Calculated properties

CuTiO2(TeO3) (P21/c) by r²SCAN+rVV10 → largest atom-resolved magnetic moment 0.64 μB, saturation magnetization 0.00 T, energetic preference for ferromagnetism over the lowest-lying alternative ordering -8 meV per magnetic atom
Ta2AuGa (Cmm2) by rev-vdW-DF2 (remark: doubtful: it includes the strain energy of another functional's geometry) → ΔEf -0.10 eV atom⁻¹
RbFeTe2 (C2/c) by r²SCAN+rVV10 → distance to the convex hull 0.0 meV per atom, crystal binding energy relative to isolated atoms 3.32 eV atom⁻¹, density 4.73 g/cm3, ΔHf (incl. SOC) -0.623 eV atom⁻¹
W3Co3Pt2 (Pmm2) by EAM (force field) → volume 14.9 Å3/atom
LaPd4Au2 (I4/mmm) by r2SCAN meta-GGA → number of electrons in occupied 5d states per La atom 1.9, EF-referenced center of mass of the occupied La 5d partial DOS -3.10 eV, number of electrons in occupied 4f states per La atom 0.2, EF-referenced center of mass of the occupied La 4f partial DOS -2.31 eV, number of electrons in occupied 4d states per Pd atom 9.4, EF-referenced center of mass of the occupied Pd 4d partial DOS -2.50 eV
Cs2CePu2Se6 (C2/m) by r²SCAN+rVV10 → CBM effective mass 9.90 mₑ
FeRhIr3B3 (Pmmm) by r2SCAN meta-GGA → net magnetic moment μ 0.00 μ_B/atom
TiPtGa2 (P4/mmm) by r2SCAN meta-GGA → titanium electric field gradient (Vzz) 1.37 ×10²¹ V/m², titanium electric field gradient (EFG) asymmetry parameter 0.00, Ti quadrupolar coupling magnitude 8.19 MHz, highest ν_NQR(Ti) 1.75 MHz, gallium electric field gradient (Vzz) 5.89 ×10²¹ V/m², gallium electric field gradient (EFG) asymmetry parameter 0.27
HfSiO4 (I41/amd) by r²SCAN0 → ΔEf -3.53 eV atom⁻¹ [measured: formation enthalpy = -2050.6 kJ/mol (hafnon (zircon structure), 298 K, drop solution calorimetry)]
LaMn4Si2 (Cmmm) by DFT (PBEsol) → volume 14.3 Å3/atom
Y3CuSiS7 (P63), Zr on Y's site by r²SCAN with HSE06 band edges (remark: further charges may be stable) → emission FWHM at 300 K for hole capture in charge state 0 0.32 eV
SrNiZn2 (R3m) by LAK → near-Fermi-level density of states (DOS, window half-width ≈ 0.2 eV) 0.516 states/eV per atom, average vF 5.766 10⁵ m/s
Rb3U3NpS8 (R-3m) by r²SCAN+rVV10 → spin polarisation of the current 100 %
zinc diselenite (ZnSe2O5) (Pbcn), Cl substituting for O (Cl_O), on the 4c site with fractional coordinates (0, 0.43, 0.25) by r²SCAN with HSE06 band edges (remark: further charges may be stable) → E_ZPL (hole capture, initial charge -1) 2.42 eV, Franck–Condon relaxation energy on hole trapping by the -1 charge state 0.96 eV, mean phonon energy of the q → q + 1 hole-capture transition with q = -1 54 meV, lower bound on the HR factor for hole capture at charge -1 17.7, classical activation barrier to radiationless hole capture at a centre of charge -1 0.55 eV, Eem (radiative h⁺ capture, initial charge -1) 1.46 eV
Pb8Se3TeS4 (Pm) by r2SCAN meta-GGA → density 7.750 g/cm3, mean nearest-neighbour (NN) spacing 2.977 Å, a-axis length 8.660 Å, cell length b 6.159 Å, cell parameter along the c axis 9.656 Å, lattice angle β of the conventional cell 116.6 deg
Na2LiVO4 (Pmn21) by r²SCAN shifted to the HSE06 gap → E_onset (direct absorption, α = 1/μm) 5.73 eV, calculated energy difference ΔE (absorption onset minus band gap) 0.07 eV, E_onset (direct absorption, α = 10/μm) 5.78 eV, α_direct at λ = 589 nm 0.00 per μm, ideal solar cell efficiency for a 0.5 μm thick absorber with direct absorption only 0.0 %
RbAuThTe3 (Cmcm) by r²SCAN+rVV10 shifted to the HSE06 gap → calculated energy difference ΔE (absorption onset minus band gap) 0.47 eV, E_onset (direct absorption, α = 10/μm) 2.66 eV, α_direct at λ = 589 nm 2.2 per μm, ideal solar cell efficiency for a 0.5 μm thick absorber with direct absorption only 19.8 %
In3Al (P4/mmm) by r2SCAN meta-GGA → imaginary part of the interband dielectric function at 3 eV 3.4, imaginary part of the interband dielectric function at 5 eV 0.74
NiBiSb (Pmn21) by r2SCAN meta-GGA → minimum nickel–antimony bond distance d_min 2.53 Å, minimum nickel–bismuth bond distance d_min 2.65 Å
rocksalt lead monoselenide, Li substituting for Pb (Li_Pb), under the most favorable growth conditions for the defect by r²SCAN+rVV10 with HSE06 band edges → defect formation energy of the 0 charge state for EF at the valence band edge 0.27 eV, defect formation energy of the -1 charge state for EF at the valence band edge 0.27 eV
I-42d CuAlTe2(110) on F-43m InAs(110) by r²SCAN+rVV10 with dielectric-dependent hybrid r²SCAN band edges (remark: this method missed its lab check) → CBO (CuAlTe2 relative to InAs) 1.93 eV
Ba2HfSTe2Se (Immm) by r2SCAN meta-GGA → calculated minimum direct energy gap 0.560 eV
ZnIn3AsSe4 (P1), conduction-band electrons by r²SCAN + spin-orbit coupling → maximum S²σ/τ at 300 K 1.4 ×10¹⁰ W/(m K² s), maximum S²σ/τ at 600 K 3.7 ×10¹⁰ W/(m K² s), maximum S²σ/τ at 900 K 6.6 ×10¹⁰ W/(m K² s)
ZnBeO2 (Ia-3d) by r2SCAN meta-GGA → ΔEf -2.17 eV atom⁻¹